Mg₈Pt₂Ag [Imm2] by r2SCAN → unit cell volume (22 atoms) 418.4 Å³